Simulation summary

Within PBEsol, Zn<sub>3</sub>LiBa<sub>4</sub>Ge<sub>4</sub> (#121) is found to have a cell volume of 614.0 Å³, a number of formula units Z of 2 and a volume per atom of 25.59 Å³.